DFT results

According to HSE06 hybrid DFT, ScAgTe₂ (P2/m) has a unit cell volume (Z = 2) of 234.1 Å³.
According to DFT (PBE), WO3 (P4/nmm) has a unit cell volume (8 atoms) of 113.9 Å³ and a volume per atom of 14.24 Å³.
At the r2SCAN meta-GGA level, In2WO6 (P212121) shows a unit cell volume (Z = 8) of 884.9 Å³ and a volume per atom of 12.29 Å³.
At the r2SCAN+U level, Ba₂La₂Cu₂Fe₂O₁₁ (P4mm) shows a unit cell volume (19 atoms) of 243.2 Å³ and a volume per atom of 12.80 Å³.